crystal & symmetry & method & yttrium 4d occupation number per atom & mean energy of the filled yttrium 4d states measured from the Fermi level [eV] & palladium 4d occupation number per atom & mean energy of the filled palladium 4d states measured from the Fermi level [eV] & copper 3d occupation number per atom & mean energy of the filled copper 3d states measured from the Fermi level [eV] \\
\hline
Cu$_{3}$PdY$_{2}$Ge$_{4}$ & P$\bar{4}$m2, #115 & r2SCAN & 2.1 & -2.69 & 9.3 & -3.70 & 9.7 & -3.73 \\